Computed values

Compound  Space group  Method  Magnetic moment [Bohr magnetons per atom]
GaK3F6  Fm-3m  r2SCAN+rVV10  0.00